Calculated properties

crystal, symmetry, method, result
TaInSi, P4/nmm, DFT-r2SCAN, conventional cell volume (Z = 2) 110.8 Å³
defect chalcopyrite ZnGa2Te4, -, DFT-r2SCAN, volume of the unit cell 431.1 Å³; number of atoms in the cell 14; volume per atom 30.79 Å³
Cs4HgTeF4, P-1, rev-vdW-DF2, unit cell volume (20 atoms) 599.0 Å³; volume per atom 29.95 Å³
Y6As2SbBi3, C2/m, PET-MAD-S 1.6 (machine-learned potential), unit cell volume (24 atoms) 691.7 Å³
Ca4Nb2O9, P-3m1, SevenNet-l3i5 (machine-learned potential), volume of the unit cell (15 atoms) 220.5 Å³
Cs4CrGeBr12, R-3m, DFT-PBEsol, volume of the unit cell (hexagonal axes) 1775 Å³; number of atoms in the cell 54; volume per atom 32.87 Å³
Hf4GaGe, I422, BEEF-vdW, cell volume 235.7 Å³; number of atoms in the cell 12
Sn2Te2Se, Cmc21, DFT-PBEsol, unit cell volume (20 atoms) 580.9 Å³
LaAuInGa2, Imm2, DFT-PBEsol, cell volume V (Z = 2) 216.0 Å³
Si4GeC3, P-43m, DFT (LDA), cell volume V 98.65 Å³; number of formula units Z 1; volume per atom 12.33 Å³
CoNi2Al2, Imm2, MACE-MPA-0 (machine-learned potential), volume of the unit cell 120.2 Å³; number of atoms in the cell 10
NbRhNi, Amm2, r2SCAN+rVV10, unit cell volume 166.8 Å³; number of formula units Z 4
CsCl-type LaAg, -, PET-MAD-S 1.6 (machine-learned potential), unit-cell volume (Z = 1) 54.69 Å³; volume per atom 27.35 Å³
InAl4PAs4, R3m, SevenNet-l3i5 (machine-learned potential), conventional cell volume (hexagonal axes) 723.1 Å³; number of atoms in the cell 30; volume per atom 24.10 Å³
La4SnSeS2, I-4m2, DFT-r2SCAN, cell volume (16 atoms) 464.1 Å³; volume per atom 29.00 Å³
Ti2TaS6, P-31m, r2SCAN+rVV10, volume of the conventional unit cell 174.3 Å³; number of atoms in the cell 9
InSc3O6, Cm, SevenNet-l3i5 (machine-learned potential), volume of the conventional unit cell (Z = 2) 254.7 Å³
Ge4S2SeTe, Cm, DFT-PBEsol, unit cell volume 350.2 Å³; number of atoms in the cell 16
YAl3P2N2, Cm, DFT-PBEsol, conventional cell volume (16 atoms) 260.0 Å³; volume per atom 16.25 Å³
InSnGaTe3, Fmm2, r2SCAN+SOC, unit cell volume 707.9 Å³; number of formula units Z 4
MgAl3ZrN5, R3m, DFT-r2SCAN, "unit cell volume (hexagonal axes, Z = 6) 679.8 Å³"
Cs2Na2HgP2, R-3m, r2SCAN+D3(BJ), cell volume V (hexagonal axes) 733.7 Å³; number of atoms in the cell 21; volume per atom 34.94 Å³
Ba2HfTe4, I4/mmm, PET-OMat-S (machine-learned potential), conventional cell volume 545.2 Å³; number of formula units Z 2
NaInSe2, R-3m, DFT-r2SCAN, unit cell volume (hexagonal axes) 288.8 Å³; number of atoms in the cell 12; volume per atom 24.07 Å³